Computed values

TlPdTeO6 (space group P-31c) was studied in r2SCAN meta-GGA, where its reflectance trough wavelength equals 540 nm and its reflectivity at the dip equals 17 %.
LiAg3Cl6 (lithium silver chloride) (space group Cmmm) was studied in r2SCAN meta-GGA, where its reflectance trough wavelength equals 740 nm and its reflectivity at the dip equals 15 %.
ordered IrGe0.5Si0.5 (space group P2_1/m) was studied in r2SCAN meta-GGA, where its reflectance trough wavelength equals 680 nm and its reflectivity at the dip equals 35 %.
ordered LaIn0.5Ga0.5 (space group Fm-3m) was studied in r2SCAN meta-GGA, where its reflectance trough wavelength equals 650 nm and its reflectivity at the dip equals 57 %.
La5Y3Se8 (lanthanum yttrium selenide) (space group R-3m) was studied in r2SCAN+rVV10, where its reflectance trough wavelength equals 400 nm and its reflectivity at the dip equals 7 %.
Within r2SCAN meta-GGA, LaPd2Sn2 (space group P4/nmm) is found to have a reflectance trough wavelength of 450 nm and a reflectivity at the dip of 31 %.
Within r2SCAN meta-GGA, YAgZn2 (space group Fm-3m) is found to have a reflectance trough wavelength of 400 nm and a reflectivity at the dip of 37 %.
Within r2SCAN meta-GGA, Ca2AgAl3 intermetallic (space group P6_3/mmc) is found to have a reflectance trough wavelength of 630 nm and a reflectivity at the dip of 55 %.
Within r2SCAN+rVV10, CsUSeS (space group R3m) is found to have a reflectance trough wavelength of 650 nm and a reflectivity at the dip of 11 %.
Within r2SCAN meta-GGA, Sc6RhZn2 intermetallic (space group Immm) is found to have a reflectance trough wavelength of 420 nm and a reflectivity at the dip of 40 %.
Within r2SCAN meta-GGA, Ca3Pt2Si4 (space group C2/m) is found to have a reflectance trough wavelength of 440 nm and a reflectivity at the dip of 36 %.
ScZr2Ru4Ga intermetallic (space group R-3m) was studied in r2SCAN meta-GGA, where its reflectance trough wavelength equals 650 nm and its reflectivity at the dip equals 42 %.